Within r²SCAN+U, Co1 Cr1 La2 O6 (#14) is found to have a volume of the conventional unit cell (20 atoms) of 229.4 Å³.